DFT results

monoclinic YNdCa2Li2F12 (C2); r²SCAN0 (remark: 4f levels left out); theoretical band gap: 10.59 eV
rhombohedral SnMn3O8 (R-3m); r²SCAN + SOC; orbital moments (spins along a, Mn): -0.014 μB